Computed values

CuKO (Cmcm); DFT-HSE06; computed smallest direct band-gap energy Eg,dir 2.56 eV; volumetric mass density 2.98 g/cm^3; vs experiment: CuKO (KAgO type, I-4m2): density 3.27 g/cm³ (directly measured density)